First-principles data

* monoclinic Pd4BiAs (palladium bismuth arsenide) in P21/m: r²SCAN Pd–As nearest-neighbor distance 2.41 angstrom, Pd–Bi nearest-neighbor distance 2.81 angstrom
* trigonal Bi4InTe7 (bismuth indium telluride) in P-3m1: r2SCAN+rVV10 Bi–Te nearest-neighbor distance 3.06 angstrom, In–Te nearest-neighbor distance 3.09 angstrom
* hexagonal LaCuO2 (lanthanum copper oxide) in P63/mmc: r²SCAN Cu–O nearest-neighbor distance 1.79 angstrom, La–O nearest-neighbor distance 2.45 angstrom
* tetragonal Mg2Cu6As5 (magnesium copper arsenide) in I4/mmm: r²SCAN Cu–As nearest-neighbor distance 2.44 angstrom, Mg–As nearest-neighbor distance 3.02 angstrom
* orthorhombic Y2Cu5Al5 intermetallic in Pmmm: r²SCAN nearest-neighbour spacing d(Cu–Cu) 2.50 angstrom, Cu–Al nearest-neighbor distance 2.52 angstrom, Y–Cu nearest-neighbor distance 2.99 angstrom
* orthorhombic YCuS2 (yttrium copper sulfide) in P212121: r²SCAN Cu–S nearest-neighbor distance 2.38 angstrom, Y–S nearest-neighbor distance 2.65 angstrom
* rhombohedral Ge8 Se1 Te7 in R3m: r2SCAN+rVV10 Ge–Se nearest-neighbor distance 2.62 angstrom, Ge–Te nearest-neighbor distance 2.79 angstrom
* monoclinic C9H8Cl2O in P21/c: r2SCAN+rVV10 C–H nearest-neighbor distance 1.08 angstrom, C–O nearest-neighbor distance 1.22 angstrom, nearest-neighbour spacing d(C–C) 1.38 angstrom, C–Cl nearest-neighbor distance 1.76 angstrom
* tetragonal Sr4GaP4 (strontium gallium phosphide) in P42/nmc: r2SCAN+rVV10 Ga–P nearest-neighbor distance 2.40 angstrom, Sr–Ga nearest-neighbor distance 3.07 angstrom
* tetragonal Al2 As1 Sb1 in I-42d: r2SCAN+rVV10 Al–As nearest-neighbor distance 2.47 angstrom, Al–Sb nearest-neighbor distance 2.65 angstrom
* tetragonal Rb3AmF8 (rubidium americium fluoride) in I4/mmm: r²SCAN Am–F nearest-neighbor distance 2.18 angstrom, Rb–F nearest-neighbor distance 2.82 angstrom
* orthorhombic RbZnPuF6 (rubidium zinc plutonium fluoride) in Imma: r²SCAN Zn–F nearest-neighbor distance 2.01 angstrom, Pu–F nearest-neighbor distance 2.31 angstrom, Rb–F nearest-neighbor distance 2.97 angstrom